Simulation summary

rhombohedral Au3SbS3 (R3c, No. 161), substitutional O on the S site (O_S), under the most favorable growth conditions for the defect by r2SCAN with HSE06 band edges (remark: further charges may be stable) -> defect formation energy ΔHD,q (q = +2, EF = EV) 2.19 eV, defect formation energy ΔHD,q (q = 0, EF = EV) 1.35 eV, defect formation energy ΔHD,q (q = -2, EF = EV) 5.29 eV
Pd3Tl2S2 (R-3m) by r²SCAN -> ω_max 342 1/cm, average phonon wavenumber 142 1/cm, Debye temperature from the mean phonon frequency 272 K, largest frequency gap in the phonon band structure 64 1/cm, zero-point energy 26.3 meV atom⁻¹, constant-volume specific heat capacity at 298 K 0.209 J g⁻¹ K⁻¹
monoclinic BaBiBSe4 (C2/m, No. 12) by r2SCAN+rVV10 -> rate of change of the band gap with pressure -151 meV/GPa, calculated hydrostatic deformation potential of the gap (dE_g/dlnV) 3.67 eV, calculated rate of change of the minimum vertical gap with the natural logarithm of volume 3.22 eV, bulk modulus under hydrostatic loading 24.3 GPa
cubic Sc3Ni6Zn2 (Im-3m, No. 229) by r²SCAN -> color coordinate L* 84, CIELAB red-green coordinate a* 5, b* 0.00, C* (CIELAB color) 5
tetragonal BaAu4As3 (P4/mmm, No. 123) by r²SCAN -> real part of the dielectric constant at a wavelength of 633 nm 1.7, imaginary dielectric function ε2(633 nm) 20
Cr2O3(0001) (R-3c) on a CdS(0001)A (P6_3mc) substrate by r2SCAN+rVV10 -> work of interfacial separation 0.85 J m⁻², closest atomic contact across the interface 2.35 Å, interface dipole barrier -0.84 eV
trigonal Ga2Al4O9 (P-3c1, No. 165) by DD-r2SCANH with spin-orbit coupling -> minimum direct energy gap less the fundamental gap with the dielectric-dependent hybrid DD-r²SCANH 0.04 eV
monoclinic Cs2FeI4 (P2_1/m, No. 11) by r2SCAN+U+rVV10 -> ΔE_hull 0.0 meV atom⁻¹, volumetric mass density 4.32 g/cm³, SOC-corrected formation energy -1.220 eV per atom
tetragonal CaFeCoP2 (I-4m2, No. 119) by GGA-PBEsol -> bulk modulus B0 119 GPa
tetragonal Rb2OsBr6 (I4/mmm, No. 139) by r2SCAN+rVV10 -> formation energy from the elements -1.09 eV per atom
triclinic C2H8NNaO6P2 (P-1, No. 2) by r2SCAN and r2SCAN+rVV10 -> ε∞ 2.46, ionic dielectric constant 2.01, refr. index 1.57, optical birefringence 0.047, below-gap reflectance 0.049, high-frequency polarizability α∞ 14.5 Å³ per formula unit
PtSi(011) (Pnma)/XeF4(100) (P2_1/c) contact by r2SCAN+rVV10 with HSE06 band edges (remark: this method failed a lab check: a barrier's change between two metals on one substrate) -> n-type SBH 1.12 eV, p-type SBH 3.52 eV